DFT results

[r²SCAN+rVV10] orthorhombic GaGeBr₃ (Cmcm): V/N = 27.9 Å³ per atom
[DFT (r2SCAN)] Ba2PdCuZn6 (Fm-3m): V/N = 22.5 Å³ per atom
[DFT (r2SCAN)] orthorhombic HfTi₃Zr₄N₂ (Fmmm): V/N = 16.9 Å³ per atom
[PET-MAD-S 1.6 (machine-learned potential)] trigonal RbAgPtF₆ (P312): V/N = 19.5 Å³ per atom